Computed values

With r2SCAN meta-GGA, we obtain for Yb6TeO12 [R-3] a calculated band gap of 0.77 eV.